Simulation summary

Sc5TiPd6 (space group Immm)
functional: DFT (r2SCAN)
width of hyperbolic range: 0.00 eV
mean interband ε2 from 800 to 2500 nm: 19

Y6GeSb3Se2 (space group C2/m)
functional: r²SCAN+rVV10
width of hyperbolic range: 0.00 eV
mean interband ε2 from 800 to 2500 nm: 4.1

TiPd4Pt (space group C2/m)
functional: DFT (r2SCAN)
width of hyperbolic range: 0.00 eV
mean interband ε2 from 800 to 2500 nm: 55

CaZn8 (space group I4/mmm)
functional: DFT (r2SCAN)
width of hyperbolic range: 0.00 eV
mean interband ε2 from 800 to 2500 nm: 82

SrCu6Al6 (space group Immm)
functional: DFT (r2SCAN)
width of hyperbolic range: 0.00 eV
mean interband ε2 from 800 to 2500 nm: 42

CoPd2Al8 (space group C2/m)
functional: DFT (r2SCAN)
width of hyperbolic range: 0.00 eV
mean interband ε2 from 800 to 2500 nm: 35

Sc3Au2Zn (space group P4/mmm)
functional: DFT (r2SCAN)
width of hyperbolic range: 0.00 eV
mean interband ε2 from 800 to 2500 nm: 25

Sc5Mg2Rh2Ag (space group P4/mbm)
functional: DFT (r2SCAN)
width of hyperbolic range: 0.00 eV
mean interband ε2 from 800 to 2500 nm: 38

Sr2Ni3Si2 (space group Pmma)
functional: DFT (r2SCAN)
width of hyperbolic range: 0.00 eV
mean interband ε2 from 800 to 2500 nm: 30

Ni5GeSb (space group P4/mmm)
functional: DFT (r2SCAN)
width of hyperbolic range: 0.00 eV
mean interband ε2 from 800 to 2500 nm: 52

Ba4Se3Br (space group I4/mmm)
functional: r²SCAN+rVV10
width of hyperbolic range: 0.00 eV
mean interband ε2 from 800 to 2500 nm: 0.53

La2TiRh3Ge4 (space group P-4m2)
functional: DFT (r2SCAN)
width of hyperbolic range: 0.00 eV
mean interband ε2 from 800 to 2500 nm: 33

CaPt2InSn (space group P21/m)
functional: DFT (r2SCAN)
width of hyperbolic range: 0.00 eV
mean interband ε2 from 800 to 2500 nm: 42

RhPt3Bi4 (space group P2/m)
functional: DFT (r2SCAN)
width of hyperbolic range: 0.00 eV
mean interband ε2 from 800 to 2500 nm: 45

Mg4Ag2Ga5 (space group P2/m)
functional: DFT (r2SCAN)
width of hyperbolic range: 0.00 eV
mean interband ε2 from 800 to 2500 nm: 71

CaPd4Zn2In (space group R-3m)
functional: DFT (r2SCAN)
width of hyperbolic range: 0.00 eV
mean interband ε2 from 800 to 2500 nm: 19

Mg3Zn5 (space group Cmmm)
functional: DFT (r2SCAN)
width of hyperbolic range: 0.00 eV
mean interband ε2 from 800 to 2500 nm: 66

Cu2AuIn4 (space group R-3m)
functional: DFT (r2SCAN)
width of hyperbolic range: 0.00 eV
mean interband ε2 from 800 to 2500 nm: 47

CaYAu6 (space group C2/m)
functional: DFT (r2SCAN)
width of hyperbolic range: 0.00 eV
mean interband ε2 from 800 to 2500 nm: 38

Ca2Pt3As (space group R-3m)
functional: DFT (r2SCAN)
width of hyperbolic range: 0.00 eV
mean interband ε2 from 800 to 2500 nm: 47

CeNi9Si4 (space group I4/mcm)
functional: DFT (r2SCAN)
width of hyperbolic range: 0.00 eV
mean interband ε2 from 800 to 2500 nm: 46

Ti2V3Co (space group R-3m)
functional: DFT (r2SCAN)
width of hyperbolic range: 0.00 eV
mean interband ε2 from 800 to 2500 nm: 64

LiBaRh2As2 (space group P-3m1)
functional: DFT (r2SCAN)
width of hyperbolic range: 0.00 eV
mean interband ε2 from 800 to 2500 nm: 15

Y2Au3Ga4Al (space group P-4m2)
functional: DFT (r2SCAN)
width of hyperbolic range: 0.00 eV
mean interband ε2 from 800 to 2500 nm: 25

In3SnBi2 (space group C2/c)
functional: r²SCAN+rVV10
width of hyperbolic range: 0.00 eV
mean interband ε2 from 800 to 2500 nm: 82

La2PdAgAs2O2 (space group P-4m2)
functional: DFT (r2SCAN)
width of hyperbolic range: 0.96 eV
mean interband ε2 from 800 to 2500 nm: 6.0

Ba2PdPt4In3 (space group P-4m2)
functional: DFT (r2SCAN)
width of hyperbolic range: 0.00 eV
mean interband ε2 from 800 to 2500 nm: 35

BaPt2Ga (space group R-3m)
functional: DFT (r2SCAN)
width of hyperbolic range: 0.35 eV
mean interband ε2 from 800 to 2500 nm: 27

NiCu4Zn3 (space group C2/m)
functional: DFT (r2SCAN)
width of hyperbolic range: 0.00 eV
mean interband ε2 from 800 to 2500 nm: 37

ScRhIn4Ga (space group P4/mmm)
functional: DFT (r2SCAN)
width of hyperbolic range: 0.00 eV
mean interband ε2 from 800 to 2500 nm: 30

Y3Ga7Al2 (space group Cmmm)
functional: DFT (r2SCAN)
width of hyperbolic range: 0.00 eV
mean interband ε2 from 800 to 2500 nm: 47

La7Co2In3 (space group Cmmm)
functional: DFT (r2SCAN)
width of hyperbolic range: 0.00 eV
mean interband ε2 from 800 to 2500 nm: 43